Within r²SCAN, Ba₂LaIrO₆ (P4₂/m, #84) is found to have an elastic constant (C11) of 186 GPa, an elastic constant (C12) of 115 GPa, an elastic constant (C13) of 79.5 GPa, an elastic constant (C33) of 272 GPa, an elastic constant (C44) of 16.7 GPa and an elastic constant (C66) of 92.5 GPa.
Within r²SCAN+rVV10, a random alloy of MoTe1.933O0.067 (P63/mmc) is found to have a mean nearest neighbour distances (Mo–Te) of 2.72 Å and a mean nearest neighbour distances (Mo–O) of 2.06 Å.